First-principles data

formula	symmetry	functional	result
WIr8Tl	Cmmm	DFT (r2SCAN)	cell volume 657.2 Å³; number of atoms in the cell 40; volume per atom 16.43 Å³
trigonal LiScTe₂	P3̄m1, #164	PET-MAD-S 1.6 (machine-learned potential)	conventional cell volume 103.6 Å³; number of formula units Z 1
TaNb3C4	P-6m2	DFT-PBEsol	unit cell volume 103.4 Å³; number of atoms in the cell 8
cubic ruthenium metal	Fm3̄m, #225	DFT-PBEsol	unit cell volume (4 atoms) 53.47 Å³